Computed values

[PBE] YV2Fe10 (Immm): cell volume (26 atoms) = 334.9 Å³